BeCdSn2P4 [I-4] by r²SCAN -> largest longitudinal e 0.02 C/m², largest longitudinal d 0.2 pC/N, largest shear d 0.9 pC/N, size of hydrostatic d 0.0 pC/N, largest longitudinal g 1.9 mV m/N, largest thickness coupling k2 0.0 %
CuInGeSe4 [I-4] by r²SCAN+rVV10 and r²SCAN -> largest longitudinal e 0.21 C/m², largest longitudinal d 4.3 pC/N, largest shear d 13.5 pC/N, size of hydrostatic d 0.0 pC/N, largest longitudinal g 43.4 mV m/N, largest thickness coupling k2 0.6 %
CeZrF7 [P21] by r²SCAN+U and HSE06 -> largest longitudinal e 0.23 C/m², largest longitudinal d 7.5 pC/N, largest shear d 8.5 pC/N, size of hydrostatic d 4.1 pC/N, largest longitudinal g 92.4 mV m/N, largest thickness coupling k2 1.1 %
Hf1 S5 Se1 Zr1 [Pm] by r²SCAN+rVV10 and r²SCAN -> largest longitudinal e 0.32 C/m², largest longitudinal d 3.0 pC/N, largest shear d 3.9 pC/N, size of hydrostatic d 2.7 pC/N, largest longitudinal g 31.8 mV m/N, largest thickness coupling k2 1.0 %
CuPt-ordered InGaP$_2$ [R3m] by r²SCAN -> largest longitudinal e 0.10 C/m², largest longitudinal d 1.0 pC/N, largest shear d 1.9 pC/N, size of hydrostatic d 0.1 pC/N, largest longitudinal g 9.2 mV m/N, largest thickness coupling k2 0.1 %
As2 Ca4 S1 [I$\bar{4}$2d] by r²SCAN -> largest longitudinal e 0.38 C/m², largest longitudinal d 7.9 pC/N, largest shear d 24.5 pC/N, size of hydrostatic d 0.0 pC/N, largest longitudinal g 44.9 mV m/N, largest thickness coupling k2 1.1 %
Nb12MoO33 [P1] by r²SCAN -> largest longitudinal e 0.09 C/m², largest longitudinal d 0.7 pC/N, largest shear d 1.5 pC/N, size of hydrostatic d 0.1 pC/N, largest longitudinal g 1.9 mV m/N, largest thickness coupling k2 0.0 %
MgZn3S4 [I-42m] by r²SCAN -> largest longitudinal e 0.21 C/m², largest longitudinal d 2.5 pC/N, largest shear d 4.3 pC/N, size of hydrostatic d 0.0 pC/N, largest longitudinal g 34.7 mV m/N, largest thickness coupling k2 0.5 %